DFT results

According to r²SCAN, orthorhombic SnPd₃Ge₂ (No. 62) has an E_form of -0.4 eV/atom.
According to LDA, monoclinic In₃Ag₈ (No. 12) has a near-Fermi-level density of states (DOS, window half-width ≈ 0.4 eV) of 0.278 states/eV per atom.
At the rVV10 level, Zr3S2Se3Te (P3m1) shows an elastic constant C33 of 43.73 GPa, an elastic constant C44 of 10.52 GPa and a Poisson's ratio (Voigt–Reuss–Hill average) of 0.246.
According to CAM-B3LYP, tetragonal TiAg₂BeSe₄ (No. 82) (at 1 GPa) has a lowest ω_opt(Γ) (< 0 if imaginary) of 39.91 cm^-1.
According to r2SCAN+rVV10, tetragonal InCu₂Bi₂O₄S₂ (No. 139) has a magnitude of CQ(Cu) of 16.7 MHz, a highest-frequency Cu NQR line of 8.34 MHz, an EFG tensor eigenvalue Vzz for In of -0.85 ×10²¹ V/m², a quadrupole asymmetry parameter for indium of 0.00, a magnitude of CQ(In) of 15.9 MHz and a highest-frequency In NQR line of 2.66 MHz.
At the r2SCAN+rVV10 with HSE06 band edges level, the point defect V_Sb in orthorhombic MgCaBaSbP (No. 36) (remark: further charges may be stable) shows an E_ZPL (electron capture, initial charge +2) of 0.85 eV, a relaxation energy for electron capture in charge state +2 of 0.26 eV, a ⟨ħω⟩ (e⁻ capture, initial q = +2) of 23 meV, a lower bound on the HR factor for electron capture at charge +2 of 11.2, a classical nonradiative multiphonon (NMP) barrier for electron capture in charge state +2 of 0.33 eV and an emission peak energy for radiative electron capture in charge state +2 of 0.59 eV.
According to r²SCAN, orthorhombic PbTi₃ (No. 63) has a near-Fermi-level density of states (DOS, window half-width ≈ 0.2 eV) of 0.964 states/eV per atom.
At the r²SCAN level, trigonal Zn₃Be₃Se₄Te₂ (No. 156) shows an atomic volume of 22 Å3/atom.
At the r2SCAN+rVV10 level, Fr2PoO3 (P-3) shows an energy separation between the two highest valence bands of 0.00 eV.
According to r²SCAN, cubic Cr₃Mo₃C (No. 227) has a calculated bandgap of 0.0 eV.
According to PBEsol, monoclinic ordered In₀.₈Al₀.₁Ga₀.₁P₀.₆Sb₀.₄ (No. 5) has an atomic volume of 28 Å3/atom.
According to r²SCAN, monoclinic Al₂Au₆Pd (No. 12) has a ħω_p of 6.21 eV, a √⟨v_F²⟩ of 9.69 ×10⁵ m/s, a ρλ of 13.0 ×10⁻¹⁶ Ω m², a minimum plasma frequency of 5.58 eV, a ħω_p (max) of 6.67 eV and a ρλ product along the best axis of 11.2 ×10⁻¹⁶ Ω m².
At the r2SCAN+rVV10 level, orthorhombic ordered Cs₀.₂₅K₀.₅Li₀.₂₅Br (No. 63) shows a magnitude of CQ(K) of 0.596 MHz, a highest-frequency K NQR line of 0.309 MHz, an EFG tensor eigenvalue Vzz for Li of -0.03 ×10²¹ V/m², a quadrupole asymmetry parameter for lithium of 0.44, a magnitude of CQ(Li) of 0.029 MHz and a highest-frequency Li NQR line of 0.015 MHz.
At the HSE06 level, trigonal BaSbBiO₆ (No. 149) shows an elastic constant C33 of 96.19 GPa, an elastic constant C44 of 31.22 GPa, a Poisson's ratio (Voigt–Reuss–Hill average) of 0.308, a longitudinal sound velocity vl (polycrystalline) of 4.691 km/s, a transverse wave speed cT in a polycrystalline solid of 2.470 km/s and a Debye temperature from elastic constants of 322.8 K.
At the PBEsol level, orthorhombic ordered Ta₀.₅Nb₀.₅B(111) surface (No. 38) shows a surface energy σ of 3.5 J/m^2.
According to PBE+D3, monoclinic gallium(III) selenide has a calculated direct gap Eg^dir of 1.10 eV. When it is measured, the band gap is 1.98 eV (β, 300 K, electrical).
According to r²SCAN, SrCaBiF2 (I4mm) has an EFG tensor eigenvalue Vzz for Sr of -2.00 ×10²¹ V/m², a quadrupole asymmetry parameter for strontium of 0.00, a magnitude of CQ(Sr) of 14.8 MHz, a highest-frequency Sr NQR line of 2.46 MHz, an EFG tensor eigenvalue Vzz for Ca of 0.57 ×10²¹ V/m² and a quadrupole asymmetry parameter for calcium of 0.00.
According to r²SCAN, tetragonal In₂SrBa₂O₆ (No. 139) has an avg. on-site spring constant k of Ba of 92 N/m, an avg. on-site spring constant k of Sr of 112 N/m, an avg. on-site spring constant k of In of 297 N/m and an avg. on-site spring constant k of O of 131 N/m.
According to r²SCAN, tetragonal ZnMoTiHf (No. 99) has a Hf 5d projected DOS at the Fermi level (states/eV per Hf atom) of 0.80, a Ti 3d projected DOS at the Fermi level (states/eV per Ti atom) of 1.05, a Mo 4d projected DOS at the Fermi level (states/eV per Mo atom) of 0.76 and a Zn 3d projected DOS at the Fermi level (states/eV per Zn atom) of 0.020.
According to r²SCAN, orthorhombic Sm₂BaO₄ (No. 62) has a root mean square displacement (RMSD) of Ba along the crystallographic a axis at 298 K of 0.083 Å, a square root of the b-axis mean-square displacement of Ba at 298 K of 0.083 Å, an rms displacement of Ba along c at 298 K of 0.088 Å, a root mean square displacement (RMSD) of Sm along the crystallographic a axis at 298 K of 0.073 Å, a square root of the b-axis mean-square displacement of Sm at 298 K of 0.064 Å and an rms displacement of Sm along c at 298 K of 0.070 Å.
According to r²SCAN, orthorhombic Cu₃ZrSc₂ (No. 65) has an EFG tensor eigenvalue Vzz for Sc of 0.63 ×10²¹ V/m², a quadrupole asymmetry parameter for scandium of 0.48, a magnitude of CQ(Sc) of 3.35 MHz, a highest-frequency Sc NQR line of 0.701 MHz, an EFG tensor eigenvalue Vzz for Zr of -3.71 ×10²¹ V/m² and a quadrupole asymmetry parameter for zirconium of 0.18.
According to r2SCAN + SOC, orthorhombic Ag₂GeS₃ (No. 44) (remark: The undoped crystal's own electrons and holes change the coefficient by 10 μV/K or more up to 10¹⁹ per cm³ at 300 K, up to 10²⁰ at 600 K and up to 10²⁰ at 900 K, and the second set's often at heavier doping and lower temperature too. Those values, of which some even have their sign reversed, hang on the gap, and on giving electrons and holes the same relaxation time. r2SCAN usually makes a gap too narrow. HSE06 gives these bands a gap of 0.80 eV) has a S_undoped(300 K) with DOS scattering of -256 uV/K, a S_undoped(600 K) with DOS scattering of -141 uV/K and a S_undoped(900 K) with DOS scattering of -105 uV/K.
At the PBEsol level, trigonal calcium magnesium oxide (CaMgO₂) (No. 152) shows a lowest ω_opt(Γ) (< 0 if imaginary) of 48.12 cm^-1, a relative permittivity εr (electronic contribution, averaged over directions) of 3.367, a static refractive index n(0) averaged over directions of 1.835 and a birefringence (ne − no) of 0.010.
At the r2SCAN+rVV10 level, monoclinic C₁₆H₉N₃O₂ (No. 9) shows a CBM effective mass of 4.50 m_e.